First-principles data

MACE-MPA-0 (machine-learned potential) run on V2O3 [No. 62] finished: volume of the conventional unit cell = 200.1 Å³, number of formula units Z = 4
DFT-r2SCAN run on Cs2AgAuTe2 [Amm2] finished: volume of the conventional unit cell (Z = 2) = 448.0 Å³
r²SCAN+rVV10 run on Fe2Te3 [C2/m] finished: volume of the conventional unit cell (Z = 4) = 462.8 Å³
DFT-r2SCAN run on VHf4C5 [No. 166] finished: volume of the conventional unit cell (hexagonal axes) = 352.7 Å³, number of formula units Z = 3
DFT-r2SCAN run on Pd9CaSb2 [No. 123] finished: volume of the conventional unit cell (12 atoms) = 198.0 Å³
DFT-r2SCAN run on Ti10ZnSb5 [I422] finished: volume of the conventional unit cell = 577.0 Å³, number of formula units Z = 2
r²SCAN+rVV10 run on SnReW [No. 139] finished: volume of the conventional unit cell = 216.3 Å³, number of formula units Z = 4
DFT-PBEsol run on CoMnLuSi2 [No. 129] finished: volume of the conventional unit cell = 141.8 Å³, number of atoms in the cell = 10, volume per atom = 14.18 Å³
SevenNet-l3i5 (machine-learned potential) run on FeY2O4 [No. 139] finished: volume of the conventional unit cell (14 atoms) = 183.4 Å³
PET-OMat-S (machine-learned potential) run on Sc2BN3 [No. 186] finished: volume of the conventional unit cell = 144.2 Å³, number of formula units Z = 2
MACE-MPA-0 (machine-learned potential) run on BeNaP [No. 187] finished: volume of the conventional unit cell = 52.38 Å³, number of atoms in the cell = 3
MACE-MPA-0 (machine-learned potential) run on Ni3Ru4 [No. 12] finished: volume of the conventional unit cell (14 atoms) = 178.3 Å³
HSE06+D3 run on GeNH6F [R3m] finished: volume of the conventional unit cell (hexagonal axes, 27 atoms) = 281.7 Å³
DFT-PBEsol run on Co2Ti2SbAs [No. 115] finished: volume of the conventional unit cell = 91.84 Å³, number of formula units Z = 1
DFT-PBEsol run on GaIrNbLi [No. 216] finished: volume of the conventional unit cell = 226.1 Å³, number of atoms in the cell = 16
DFT-PBEsol run on V2CN [No. 164] finished: volume of the conventional unit cell = 69.95 Å³, number of atoms in the cell = 8
DFT-PBEsol run on Al9WTaTi [No. 42] finished: volume of the conventional unit cell = 734.4 Å³, number of formula units Z = 4, volume per atom = 15.30 Å³
DFT-r2SCAN run on Pd2PtCuHg2 [P4mm] finished: volume of the conventional unit cell (Z = 2) = 193.1 Å³
PET-OMat-S (machine-learned potential) run on NiRh4 [No. 12] finished: volume of the conventional unit cell (10 atoms) = 135.0 Å³
WC run on Ir2TaScCa [No. 119] finished: volume of the conventional unit cell = 205.9 Å³, number of atoms in the cell = 10
DFT-r2SCAN run on MgScCu2 [Fm-3m] finished: volume of the conventional unit cell (Z = 4) = 255.7 Å³, volume per atom = 15.98 Å³
DFT-PBE run on Ni3PtMn3Fe [No. 115] finished: volume of the conventional unit cell = 101.3 Å³, number of atoms in the cell = 8
r²SCAN+rVV10 run on ReCsO2F4 [No. 113] finished: volume of the conventional unit cell = 358.1 Å³, number of formula units Z = 2, volume per atom = 22.38 Å³
DFT-r2SCAN run on Zr7HfC2N6 [No. 6] finished: volume of the conventional unit cell = 196.2 Å³, number of formula units Z = 1
DFT-HSE06 run on SrBaLi2P2 [No. 164] finished: volume of the conventional unit cell = 141.9 Å³, number of formula units Z = 1
DFT-HSE06 run on V2BaF6 [No. 162] (remark: not the ground state) finished: volume of the conventional unit cell (Z = 1) = 147.4 Å³
DFT-r2SCAN run on Ti3TaC4 [No. 221] finished: volume of the conventional unit cell = 83.49 Å³, number of formula units Z = 1, volume per atom = 10.44 Å³
DFT-HSE06 run on CuNaO [No. 63] finished: volume of the conventional unit cell = 204.1 Å³, number of atoms in the cell = 12
DFT-r2SCAN run on AlKO2 [No. 92] finished: volume of the conventional unit cell (Z = 4) = 233.9 Å³
DFT (LDA) run on Zr3HfN [No. 221] finished: volume of the conventional unit cell = 88.41 Å³, number of atoms in the cell = 5
PET-OMAD-S (machine-learned potential) run on MgAg6Cl8 [Fm-3m] finished: volume of the conventional unit cell = 1281 Å³, number of formula units Z = 4
MACE-MPA-0+D3(BJ) (machine-learned potential) run on In2ZnS4 [No. 8] finished: volume of the conventional unit cell (Z = 2) = 317.5 Å³, volume per atom = 22.68 Å³